DFT results

Calculations on the W(i) defect in zincblende CdS (optimal growth conditions for forming the defect) with r2SCAN with HSE06 band edges (remark: further charges may be stable) yield a formation energy with Fermi level in mid gap of 4.37 eV.
With r2SCAN+rVV10, we obtain for Rb3CuMg2Br9 (space group C2/m) a nearest neighbours (Cu–Br) of 2.40 Å, a nearest neighbours (Mg–Br) of 2.61 Å and a nearest neighbours (Rb–Br) of 3.42 Å.
With r2SCAN meta-GGA, we obtain for Ag2Au8Zn (space group C2/m) a mean interband ε2 from 800 to 2500 nm of 28.
With r2SCAN meta-GGA, we obtain for the Au(Mo) defect in MoP2 (space group Cmc2_1) (site fraction 1/12) a lattice constant a of 3.161 Å, a lattice constant b of 11.29 Å, a lattice constant c of 5.043 Å, a mean distance from the doped site to its 7 nearest neighbours of 2.611 Å and a change in volume per atom of 1.659 %.
Calculations on Ba2CaIrO6 (space group Fm-3m) with r2SCAN (on a learned potential's structures, which DFT didn't relax again where its forces were small, with any size correction from that potential's own relaxations) yield a migration barrier for O by vacancies along the easiest path of 1.69 eV.
Calculations on Ba2Mg4InSn3 (space group P-4m2) with r2SCAN meta-GGA yield a mean interband ε2 from 800 to 2500 nm of 12.
Calculations on W2O2(PO4)(P2O7) (space group P-1) with r2SCAN+U yield a bulk modulus of 46 GPa.
With r2SCAN+rVV10, we obtain for Rb2HgAuCl6 (space group C2/m) a nearest neighbours (Hg–Cl) of 2.36 Å, a nearest neighbours (Au–Cl) of 2.43 Å and a nearest neighbours (Rb–Cl) of 3.30 Å.
Calculations on N on As's site next to O on As's site in zinc-blende GaAs (space group F-43m) with r2SCAN meta-GGA yield a lowest energy found relative to the nearest pair (charge +1, 5.67 Å apart) of 0.16 eV.
Calculations on MgCdPu2O8 (space group Cmmm) with r2SCAN+U yield a largest spin moment within a sphere of 1.98 μB.
Calculations on SrSb2F12 (space group C2) with r2SCAN+rVV10 yield an energy above hull of 33 meV/atom, a cohesive energy of 4.09 eV/atom, a density of 4.16 g/cm³ and a formation energy with spin-orbit coupling of -2.872 eV/atom.
With r2SCAN meta-GGA, we obtain for Y6Mg5Ge (space group Cmmm) a field gradient Vzz (Ge) of -1.75 ×10²¹ V/m², a field gradient's asymmetry (Ge) of 0.29, a quadrupole coupling size (Ge) of 8.31 MHz and a highest NQR line (Ge) of 1.38 MHz.
With r2SCAN+rVV10, we obtain for TaMo2Te4Se2 (space group R3m) a states at Fermi level with spin-orbit coupling of 0.25 per eV per atom.
Calculations on AcPaS4 (space group P4/mmm) (T = 600 K) with r2SCAN+rVV10 yield a lattice thermal conductivity of 2.4 W/(m K), an isotopically pure lattice thermal conductivity of 2.4 W/(m K), a lattice thermal conductivity in 100 nm grains of 1.9 W/(m K), a lattice thermal diffusivity of 1.5 mm²/s, an isochoric heat capacity of 1.63 MJ/(m³ K) and a heat capacity weighted anharmonic linewidth percent of frequency of 7.0.
Calculations on HgAlSbTe (space group R3m) with r2SCAN meta-GGA yield a volume of 32.1 Å³/atom.
With r2SCAN+rVV10, we obtain for AgInO2(01-12) deposited on GeS(100) a work of separation of 0.56 J/m², a shortest distance across of 2.10 Å and an interface dipole of -0.10 eV.
With r2SCAN meta-GGA, we obtain for Y4AgSe3 (space group Cmmm) a colour CIELAB (L*) of 72, a colour CIELAB (a*) of -4, a colour CIELAB (b*) of 15 and a colour CIELAB (C*) of 16.
Calculations on ordered Sn0.125Ge0.875Te (space group R3m) with HSE06 hybrid DFT yield a theoretical band gap with spin-orbit coupling of 0.51 eV.
With r2SCAN+U, we obtain for CuNiP2O7 (space group P-1) a mean spins with what they induce (Cu) of 1 μB and a mean spins with what they induce (Ni) of 2 μB.
With HSEsol, we obtain for Sc2TaB2 (space group C2/c) a volume of 16.0 Å³/atom.
Calculations on Mn2IrSn (space group F-43m) with DFT (PBEsol) (remark: not the ground state) yield a density of states within about 0.2 eV of the Fermi level of 1.359 states/eV per atom, a mean Fermi velocity of 1.887 10⁵ m/s, a spin polarisation near the Fermi level of -45.53 %, an elastic constant C11 of 91.12 GPa, an elastic constant C12 of 127.2 GPa and an elastic constant C44 of 93.22 GPa.
With r2SCAN meta-GGA, we obtain for GdThBi2 (space group R-3m) a shear modulus of 34 GPa and a Young's modulus of 86 GPa.
Calculations on CrHfSbO6 (space group P-31c) (temperature: 300) with HSE06 hybrid DFT yield a share of the heat-carrying phonons' scattering that is by four-phonon collisions at 300 K by the Boltzmann equation in HSE06 of 2.6 % and a free path beyond which half of the heat is carried at 300 K by the Boltzmann equation in HSE06 of 128.1 nm.
With r2SCAN with spin–orbit coupling, we obtain for CB electrons in Ca3Sn2O7 (space group Cmcm) a Seebeck coefficient at 300 K (doping 1e+18 per cm³) of -388 μV/K, a Seebeck coefficient at 300 K (doping 1e+19 per cm³) of -199 μV/K and a Seebeck coefficient at 300 K (doping 1e+20 per cm³) of -62 μV/K.